{"formula": "diiron arsenide", "sg": "P4/nmm, #129", "xc": "DFT-r2SCAN", "maximum atomic magnetic moment μ_max [Bohr magnetons]": 2.94, "magnetization [T]": 0.00, "absolute DOS spin polarization at EF [%]": 0.00, "min(E_non-FM) − EFM [meV per magnetic atom]": -5, "experiment": "ordered moment 1.28 μB (Cu2Sb type, for Fe, M(I) site)"}
{"formula": "InAsSe", "sg": "Pnma, #62", "xc": "r²SCAN+rVV10", "mass density [g/cm³]": 5.61, "energy relative to competing phases [meV atom⁻¹]": 17, "E_coh per atom [eV/atom]": 3.24}
{"formula": "GaN(0001) contacted by MoN", "xc": "r²SCAN with HSE06 band edges", "remark": "this method failed its lab check", "barrier height ΦBn [eV]": 0.57, "barrier height ΦBp [eV]": 2.59}
{"formula": "CsSrN₉", "sg": "C2/c, #15", "xc": "r²SCAN shifted to the HSE06 gap", "optical absorption edge at 1 μm⁻¹ (direct transitions only) [eV]": 5.36, "theoretical absorption threshold measured from the band-gap energy [eV]": 0.27, "optical absorption edge at 10 μm⁻¹ (direct transitions only) [eV]": 5.43, "direct contribution to the absorption coefficient at 589 nm [per μm]": 0.00, "ideal solar cell efficiency η (thickness L = 0.5 μm, direct absorption) [%]": 0.0}
{"formula": "MgPSe2S", "sg": "C2/m", "case": "at 300 K", "xc": "r²SCAN+rVV10", "phonon thermal conductivity in the a direction inside one 100 nm grain [W m⁻¹ K⁻¹]": 4.5, "κL ∥ b (within one 100 nm grain) [W m⁻¹ K⁻¹]": 4.1, "c-axis κph within one 100 nm crystallite [W m⁻¹ K⁻¹]": 1.0}
{"formula": "layered LCO", "sg": "R3̄m, #166", "case": "valence-band holes", "xc": "HSE06 + SOC", "maximum power factor per unit relaxation time (PF/τ) at 300 K [×10¹⁰ W/(m K² s)]": 30, "maximum power factor per unit relaxation time (PF/τ) at 600 K [×10¹⁰ W/(m K² s)]": 49, "maximum power factor per unit relaxation time (PF/τ) at 900 K [×10¹⁰ W/(m K² s)]": 59}
{"formula": "rock salt lead(II) telluride", "sg": "Fm3̄m, #225", "xc": "DFT-r2SCAN", "temperature coefficient of the conduction band edge at 300 K (fixed lattice) [meV/K]": -0.11, "conduction band edge shift due to zero-point motion in a fixed cell [meV]": -13, "electron–phonon renormalisation of the conduction band minimum at 300 K with fixed lattice parameters [meV]": -40}
{"formula": "indium monotelluride-II", "case": "-3% strain along [111], no Poisson relaxation", "xc": "DFT-PBEsol", "wavenumber of the lowest-lying optical phonon at the Brillouin zone centre (negative if imaginary) [cm-1]": 97.80}
{"formula": "zirconium triselenide", "sg": "Cmcm, #63", "xc": "r²SCAN+rVV10", "hole effective mass along c [m0]": 0.35, "mh* along a [m0]": 1.2, "effective mass of holes in the b direction [m0]": 3.0}
{"formula": "Ti6AuSb", "sg": "Pm-3", "xc": "DFT-r2SCAN", "total magnetic moment per atom [μB per atom]": 0.00}
{"formula": "Sc₃YO₆", "sg": "Ia3̄, #206", "xc": "DFT-HSE06", "cell volume per atom [Å³ per atom]": 12.6}
{"formula": "lead(II) sulfide", "sg": "Cmcm, #63", "case": "valence-band holes", "xc": "r²SCAN + SOC", "remark": "The undoped crystal's own electrons and holes change the coefficient by 10 μV/K or more up to 10¹⁸ per cm³ at 900 K, and the second set's often at heavier doping and lower temperature too. Those values hang on the gap, and on giving electrons and holes the same relaxation time. r2SCAN usually makes a gap too narrow. HSE06 gives these bands a gap of 1.29 eV", "maximum power factor per unit relaxation time (PF/τ) at 300 K [×10¹⁰ W/(m K² s)]": 17, "maximum power factor per unit relaxation time (PF/τ) at 600 K [×10¹⁰ W/(m K² s)]": 43, "maximum power factor per unit relaxation time (PF/τ) at 900 K [×10¹⁰ W/(m K² s)]": 84}
{"formula": "Cu6CrO8", "sg": "Pm-3", "xc": "r²SCAN+U", "mean Bader effective charge QB of Cu [e]": 1.10, "mean Bader effective charge QB of Cr [e]": 1.99, "mean Bader effective charge QB of O [e]": -1.07}
{"formula": "Na3LiZr2Se6", "sg": "C2/m", "xc": "DFT-r2SCAN", "shear elastic modulus [GPa]": 26.7, "Young's modulus (Y) [GPa]": 65.8, "Poisson's ratio": 0.23, "mass density [g/cm³]": 4.37, "modulus of hydrostatic compression [GPa]": 40.6, "universal elastic anisotropy (AU)": 0.18}
{"formula": "TiPtS3Se", "sg": "Pm", "xc": "DFT-r2SCAN", "theoretical VBM–CBM gap [eV]": 0.68}
{"formula": "Cs2NaCoF6", "sg": "C2/m", "xc": "r²SCAN+U", "per-axis rms displacement of Cs atoms from equilibrium at 298 K [Å]": 0.128, "per-axis rms displacement of Na atoms from equilibrium at 298 K [Å]": 0.118, "per-axis rms displacement of Co atoms from equilibrium at 298 K [Å]": 0.097, "per-axis rms displacement of F atoms from equilibrium at 298 K [Å]": 0.135}